compound, symmetry, method, remark, result
orthorhombic TiPd martensite, -, EAM (force field), -, unit cell volume 66.58 Å³; number of formula units Z 2; volume per atom 16.64 Å³
Y10Pt5Bi, P4/nbm, BEEF-vdW, -, conventional cell volume 822.1 Å³; number of atoms in the cell 32
Ga₄SbAs₃, P3m1, GFN1-xTB (tight binding), -, unit-cell volume 202.3 Å³; number of formula units Z 1
Mo₂CrRuN₄, P-3m1, DFT-PBEsol, -, unit-cell volume 74.57 Å³; number of formula units Z 1
YPd₆Au₆, Immm, DFT-r2SCAN, -, conventional cell volume 457.9 Å³; number of atoms in the cell 26
CuLu₃Sb₂Te₂, P-4m2, SOGGA, -, unit cell volume 274.8 Å³; number of formula units Z 1
NaTi₂Ni₃Sb₃, Imm2, DFT-r2SCAN, -, conventional cell volume (Z = 2) 318.8 Å³
Ti3Rh, Fm-3m, DFT-PBEsol, not the ground state, unit cell volume (Z = 4) 240.6 Å³